DFT results

Sc3MgO (Pm-3m) | SevenNet-l3i5 (machine-learned potential) | cell volume V (5 atoms): 90.22 Å³ | volume per atom: 18.04 Å³
LuYIn<sub>2</sub> (Fm-3m) | PBE | cell volume V: 416.1 Å³ | number of formula units Z: 4
Sn3WO6 (P-1) | HSE06 | cell volume V (Z = 2): 326.2 Å³ | volume per atom: 16.31 Å³
Ho<sub>8</sub>Cr<sub>7</sub>WO<sub>32</sub> (I222) | r²SCAN+U | cell volume V (Z = 2): 1261 Å³